DFT results

At the r2SCAN+rVV10 with HSE06 band edges level, Fdd2 Ag$_2$O$_3$(010)/P4$_1$2$_1$2 MgAs$_4$(101) shows a valence band offset of Ag$_2$O$_3$ with respect to MgAs$_4$ of -1.23 eV and a conduction band offset of Ag$_2$O$_3$ with respect to MgAs$_4$ of -0.93 eV.
According to r2SCAN+rVV10 with HSE06 band edges, R$\bar{3}$ CaSnO$_3$(01$\bar{1}$2)/P6$_3$mc InN(10$\bar{1}$0), lattice match 2 has a valence band offset of CaSnO$_3$ with respect to InN of -1.51 eV and a conduction band offset of CaSnO$_3$ with respect to InN of 2.61 eV.
At the r2SCAN+rVV10 with HSE06 band edges level, Pmc2$_1$ AlInN$_2$(100) [wurtzite (11-20)]/Pnma LaYO$_3$(110) shows a valence band offset of AlInN$_2$ with respect to LaYO$_3$ of 1.26 eV and a conduction band offset of AlInN$_2$ with respect to LaYO$_3$ of -2.58 eV.
According to r2SCAN+rVV10 with HSE06 band edges, P$\bar{4}$m2 AlGaAs$_2$(001) [zincblende (100)]/F$\bar{4}$3m GaP(100), lattice match 2 (remark: not checked against measurements) has a valence band offset of AlGaAs$_2$ with respect to GaP of 0.28 eV and a conduction band offset of AlGaAs$_2$ with respect to GaP of -0.19 eV.